K2Ag2ThTe4 [No. 12]
functional: r2SCAN+rVV10
slope of E_g versus pressure: -84.3 meV/GPa
computed volume deformation potential of the band gap a_V: 2.44 eV
computed volume deformation potential of the minimum direct band gap: 2.44 eV
K: 29.0 GPa

Ba2CaO2F2 [No. 139]
functional: DFT-r2SCAN
slope of E_g versus pressure: 22.0 meV/GPa
computed volume deformation potential of the band gap a_V: -1.54 eV
computed volume deformation potential of the minimum direct band gap: -1.53 eV
K: 70.3 GPa

La2(CN2)3 [No. 12]
functional: DFT-r2SCAN
slope of E_g versus pressure: 8.6 meV/GPa
computed volume deformation potential of the band gap a_V: -0.68 eV
computed volume deformation potential of the minimum direct band gap: -0.85 eV
K: 79.9 GPa

Y2O2(CO3) [Cmcm]
functional: DFT-r2SCAN
slope of E_g versus pressure: 19.6 meV/GPa
computed volume deformation potential of the band gap a_V: -2.68 eV
computed volume deformation potential of the minimum direct band gap: -2.67 eV
K: 137 GPa

BaYFe4O7 [No. 5]
functional: r2SCAN+U
slope of E_g versus pressure: 13.2 meV/GPa
computed volume deformation potential of the band gap a_V: -1.57 eV
computed volume deformation potential of the minimum direct band gap: -1.62 eV
volume dependence of the magnetic moment, ∂ln m/∂ln V: 0.10
K: 119 GPa

CaY2Te4 [No. 74]
functional: r2SCAN+rVV10
slope of E_g versus pressure: -78.6 meV/GPa
computed volume deformation potential of the band gap a_V: 2.94 eV
computed volume deformation potential of the minimum direct band gap: 2.94 eV
K: 37.4 GPa

CsLi7(P2O7)2 [No. 2]
functional: DFT-r2SCAN
slope of E_g versus pressure: 86.7 meV/GPa
computed volume deformation potential of the band gap a_V: -4.81 eV
computed volume deformation potential of the minimum direct band gap: -4.90 eV
K: 55.5 GPa

Li6Zr6HCl18 [No. 1]
functional: DFT-r2SCAN
slope of E_g versus pressure: -12.8 meV/GPa
computed volume deformation potential of the band gap a_V: 0.30 eV
computed volume deformation potential of the minimum direct band gap: 0.32 eV
K: 23.6 GPa

HgCd4Se5 [No. 160]
functional: r2SCAN+rVV10
slope of E_g versus pressure: 32.9 meV/GPa
computed volume deformation potential of the band gap a_V: -1.78 eV
computed volume deformation potential of the minimum direct band gap: -1.78 eV
K: 53.9 GPa

ScSnMoO6 [No. 102]
functional: r2SCAN+U
slope of E_g versus pressure: 1.0 meV/GPa
computed volume deformation potential of the band gap a_V: -0.21 eV
computed volume deformation potential of the minimum direct band gap: -0.31 eV
volume dependence of the magnetic moment, ∂ln m/∂ln V: 0.46
K: 212 GPa

Al2TiBr8 [No. 58]
functional: r2SCAN+U+rVV10
slope of E_g versus pressure: -68.1 meV/GPa
computed volume deformation potential of the band gap a_V: 0.68 eV
computed volume deformation potential of the minimum direct band gap: 0.64 eV
volume dependence of the magnetic moment, ∂ln m/∂ln V: 0.01
K: 10.0 GPa

LiCoPdO4 [Imma]
functional: r2SCAN+U
slope of E_g versus pressure: 3.4 meV/GPa
computed volume deformation potential of the band gap a_V: -0.49 eV
computed volume deformation potential of the minimum direct band gap: -0.49 eV
K: 146 GPa

Cu2GaBSe4 [No. 82]
functional: DFT-r2SCAN
slope of E_g versus pressure: 72.8 meV/GPa
computed volume deformation potential of the band gap a_V: -5.93 eV
computed volume deformation potential of the minimum direct band gap: -5.93 eV
K: 81.5 GPa

NaSn2 [No. 12]
functional: DFT-r2SCAN
slope of E_g versus pressure: -56.3 meV/GPa
computed volume deformation potential of the band gap a_V: 1.65 eV
computed volume deformation potential of the minimum direct band gap: -0.91 eV
K: 29.4 GPa

Ge2O3 [R-3]
functional: r2SCAN+rVV10
slope of E_g versus pressure: -149 meV/GPa
computed volume deformation potential of the band gap a_V: 4.27 eV
K: 28.7 GPa

AgInGeS3 [Cmcm]
functional: DFT-r2SCAN
slope of E_g versus pressure: -62.2 meV/GPa
computed volume deformation potential of the band gap a_V: 2.37 eV
computed volume deformation potential of the minimum direct band gap: 2.41 eV
K: 38.1 GPa